orthorhombic Ba3Pd3Ge (Cmcm) by DFT (r2SCAN) -> unit-cell volume 771.4 Å³, number of atoms in the cell 28, volume per atom 27.55 Å³
chalcopyrite AgInTe2 by DFT-PBE -> conventional cell volume (16 atoms) 560.3 Å³
hexagonal CoAlAm3S7 (P6_3) by DFT (r2SCAN) -> volume of the unit cell (24 atoms) 513.6 Å³, volume per atom 21.40 Å³
rhombohedral Rh2IrPt (R3m) by DFT (r2SCAN) -> cell volume V (hexagonal axes) 171.1 Å³, number of formula units Z 3, volume per atom 14.26 Å³